## orthorhombic CaYO(BO3) (space group Pnma), Ca 2p core level, reference: calcium, in space group 225
DFT (r2SCAN) results
BE relative to the VBM: 344.26 eV
binding energy shift ΔEB: -1.94 eV
initial-state CLS: -4.86 eV
BE shift due to core-hole screening: 2.91 eV

## orthorhombic CaLa (space group Pmmn)
DFT (r2SCAN) results
resistivity × MFP, worst axis: 65.0 ×10⁻¹⁶ Ω m²

## ScSbTe3 (space group Pnma), Sn on Sb's site
hybrid DFT (HSE06) results
(1-/0) acceptor level above the valence band: 0.01 eV
(1-/0) acceptor level below the conduction band: 1.14 eV

## orthorhombic BaAu2As4 (space group Fddd)
r²SCAN+rVV10 results
elastic shear modulus: 13.6 GPa
Young's modulus E: 37.0 GPa
Poisson's ratio (μ): 0.36
mass density: 7.91 g/cc
inverse volume compressibility: 40.1 GPa
universal elastic anisotropy (AU): 4.9